Simulation summary

HfZrPd4Al2 (space group P-6m2) / r2SCAN meta-GGA / N(E<sub>F</sub>) including spin-orbit coupling: 0.63 per eV per atom